DFT results

Within r2SCAN+U, Sr2AlVO5 [Ima2] is found to have an electron density of states mass of 2.5 m_e, an effective density of conduction states at 300 K of 9.9e+19 per cm³, a distance to the next conduction band of its spin of 1.30 eV, a hole mass of 16 m_e, a hole density of states mass of 15 m_e and an effective density of valence states at 300 K of 1.5e+21 per cm³.